| Formula | Symmetry | Method | Remark | Result |
|---|---|---|---|---|
| Cs₂PtAt₆ | #139 | r2SCAN+rVV10 | - | total magnetic moment 0.00 μB per formula unit |
| CsCl-type PuSe | - | DFT-r2SCAN | another spin order may be lower | total magnetic moment per formula unit 6.00 μB |
| Sr4Ti4O11 | Pmm2 | DFT-HSE06 | - | total spin moment 1.97 μB per formula unit |
| Fe₂CoNi₅ | #47 | DFT-PBEsol | another spin order may be lower | magnetic moment 10.18 μB per formula unit |
| Li4BaMg2 | Cmmm | r2SCAN+rVV10 | - | magnetic moment per formula unit 0.00 μB |
| Na₄Sr₂MgSi₂N₆ | #12 | DFT-r2SCAN | - | magnetic moment 0.00 μB/formula unit |
| MnCrAsO₆ | #102 | r2SCAN+U | - | total moment μ_tot 0.00 μB per formula unit |
| LiVF₃ | #98 | DFT-r2SCAN | - | net magnetic moment 0.00 μB/formula unit |
| CsLiH₂ | #53 | DFT-r2SCAN | - | magnetic moment per formula unit 0.00 μB |
| Zn₂AlAsO₆ | #146 | DFT-r2SCAN | - | net magnetic moment 0.00 μB per formula unit |
| FeAu | #221 | WC | not the ground state | net moment 2.95 μB/formula unit |
| TlMnF3 | Pm-3m | WC | - | total magnetic moment 0.00 μB/formula unit |
| Ca₂RuH₆ | #225 | DFT-r2SCAN | - | total moment μ_tot 0.00 μB per formula unit |
| Ag₂InGaO₄ | #164 | DFT-HSE06 | - | net magnetic moment 0.00 μB per formula unit |
| Co₃NiPt₄ | #229 | BLYP | another spin order may be lower | total moment μ_tot 8.05 μB per formula unit |
| PrNiSi | #129 | DFT-HSE06 | another spin order may be lower | magnetic moment per formula unit 2.47 μB |
| MgRu2O6 | P-31m | DFT-HSE06 | the magnetic order is undecided | magnetic moment 0.00 μB per formula unit |
| Na8Pd9Pb3 | R-3m | DFT-PBE | - | net magnetic moment 0.00 μB per formula unit |
| MnCuGa | #194 | vdW-DF | other calculations of this phase find no net moment | total magnetic moment per formula unit 2.85 μB |
| Sc₆TiNb₅O₂₄ | #2 | DFT-r2SCAN | the magnetic order is undecided | magnetic moment 1.00 μB/formula unit |
| Y₂Be₂[B₂O₆(OH)](OH)₃ | #4 | DFT-r2SCAN | - | magnetic moment 0.00 μB/formula unit |
| CaMg₂TcN₄ | #31 | DFT-r2SCAN | - | total spin moment 0.00 μB/formula unit |
| Be₂B₂O₅ | #4 | r2SCANh | - | total magnetic moment 0.00 μB per formula unit |
| In₂SiS₅ | #194 | r2SCAN+rVV10 | - | net magnetic moment 0.00 μB per formula unit |